DFT results

compound	space group	functional	least direct gap by evGW0 [eV]
NbW2HSe6	Cm	evGW0 from PBE	1.27
NaMg4(AsO4)3	I-42d	evGW0 from r2SCAN	7.58
CsLi3S2	C2/m	evGW0 from r2SCAN	5.58
Zn2PI	P-4m2	evGW0 from PBE	2.74
Ge2Sb2Se3S2	P-3m1	evGW0 from r2SCAN	0.92
LiBiS2	C2/m	evGW0 from PBE	1.45